Al2HfO5 in #63, V_O⁰
functional: DFT-r2SCAN
change of the net moment by a vacancy: 0.00 μB

Pd5Pt5Al2 in #12
functional: DFT-r2SCAN
interband ε2 (0.5 eV): 115
interband ε2 (0.75 eV): 80
interband ε2 (1 eV): 56
interband ε2 (1.25 eV): 39
interband ε2 (1.5 eV): 31
interband ε2 (2 eV): 19

TlNO3 in R3m
functional: DFT-PBEsol
remark: doubtful
lattice constant c: 9.511 Å

ordered Mg0.5Cd0.25Zn0.25O in #166
functional: v2-sregTM
mean electron mass: 0.27 electron masses

Pd2Ag7 in #189, V_Pd⁰, 27-atom cell
functional: DFT-PBEsol
density of states within about 0.4 eV of the Fermi level: 0.293 states/eV per atom

BiInTe in R-3m
functional: r2SCAN+rVV10
density: 6.97 g/cm³
energy above competing phases: 36 meV/atom
cohesive energy: 2.83 eV/atom
states at Fermi level: 0.05 per eV per atom

BaBi2O4 in #12, O_i
functional: r2SCAN+rVV10 with HSE06 band edges
remark: further charges may be stable
unpaired electrons (charge 0): 0.00
unpaired electrons (charge -1): 1
unpaired electrons (charge -2): 0.00

YSF(10-10) deposited on KMgF3(110)
functional: r2SCAN+rVV10 with HSE06 band edges
valence offset (film less substrate): 4.79 eV
conduction offset (film less substrate): -1.48 eV